Calculations on Tl₂CaPbO₆ (space group R3) with r²SCAN yield an average QTAIM atomic volume of Tl of 16.8 Å3, an average QTAIM atomic volume of Ca of 11.8 Å3, an average QTAIM atomic volume of Pb of 14.3 Å3 and an average QTAIM atomic volume of O of 14.1 Å3.

Calculations on TaY deposited on ZrO₂ with r²SCAN (remark: a learned potential made the glass; this method failed a lab check: effective work function on HfO₂) yield an eWF of 3.519 eV.

Calculations on TiTa₃Mn₂ (space group P4/mmm) with r²SCAN yield a heat of formation of -0.05 eV/atom.

With r²SCAN, we obtain for Gd₂Ag₂SeS₃ (space group Cm) a mean Bader effective charge QB of Ag of 0.34 e, a mean Bader effective charge QB of Gd of 1.93 e, a mean Bader effective charge QB of Se of -1.06 e and a mean Bader effective charge QB of S of -1.16 e.

With r2SCAN+U, we obtain for Ba3Mn2HfO9 (space group P63/mmc) a r.m.s. amplitude of thermal vibration of O along the c-axis at T = 298 K of 0.077 Å and a square root of the mean-square displacement (MSD) of O along an axis normal to c at 298 K of 0.078 Å.

Calculations on CaNiZnGe₂ (space group I4̄m2) with r²SCAN yield a second-order elastic constant C11 of 155 GPa, a second-order elastic constant C12 of 31.8 GPa, a second-order elastic constant C13 of 64.3 GPa, a second-order elastic constant C33 of 156 GPa, a second-order elastic constant C44 of 42.9 GPa and a second-order elastic constant C66 of 31.8 GPa.

With r2SCAN+rVV10, we obtain for La₂Ga₂Se (space group R3̄m) a R(450 nm) of 40 %, a R(550 nm) of 46 %, a R(633 nm) of 46 % and a R(650 nm) of 46 %.

Calculations on SrZn₂AlSi (space group Imm2) (keeping the CaZn₂AlSi lattice) with LDA yield an electronic density of states near the Fermi level (within about 0.2 eV) of 0.187 states/eV per atom.

Calculations on Sc₂GaGe (space group P2₁/m) with r²SCAN (remark: metallic, and in good metals electrons carry most of the heat) yield a Pugh's ratio B/G of 1.42, a vl of 5.97 km s⁻¹, a transverse sound velocity of 3.60 km s⁻¹, a mean sound speed of 3.98 km s⁻¹, a Debye temp. of 440 K and a glass limit of κ_lat of 1.0 W m⁻¹ K⁻¹.

With r2SCAN+rVV10, we obtain for the K(110)/LaMg₂(100) interface, fit 2 a work of separation of 0.680 J m⁻², a shortest interatomic distance across the interface of 3.62 Å and an interfacial contact potential of -1.08 eV.

Calculations on the neutral B vacancy in LiBC₄N₄ (space group P4̄3m) (boron-rich environment) with r²SCAN yield a defect formation energy without geometry optimisation of 11.18 eV and a ΔM_net of 1 μ_B.

Calculations on Co4NiGa5 (space group P4/m) with r²SCAN yield a bulk modulus K of 178 GPa.